magnesium selenate (space group Cmce, #64), at 300 K by DFT (r2SCAN) → frequency below which heat is carried in 100 nm grains (50%) 77 cm-1, frequency below which heat is carried in 100 nm grains (90%) 303 cm-1
Be2 Cd1 Se3 (space group Fdd2, #43), at 600 K by DFT (r2SCAN) → frequency below which heat is carried in 100 nm grains (50%) 43 cm-1, frequency below which heat is carried in 100 nm grains (90%) 152 cm-1